Calculated properties

Ba5LaSi6 (space group Pnma)
functional: r2SCAN
elastic constant (C44): 21.6 GPa
elastic constant (C55): 24.5 GPa
elastic constant (C66): 24.8 GPa

film of YVO4(100) (I41/amd) on In2Se3(10-10) (P61)
functional: r2SCAN+rVV10 with HSE06 band edges
valence offset (film less substrate): -2.51 eV
conduction offset (film less substrate): 0.0782 eV